Task: estimate the DFT-PBEsol result for Ti₆P₂O (C2/m).
Answer: unit cell volume 242.0 Å³ and number of formula units Z 2

Q: What does DFT-PBE give for SrHfO₃ (strontium hafnate) (Imma)?
A: The unit cell volume is 278.0 Å³ and the number of formula units Z is 4.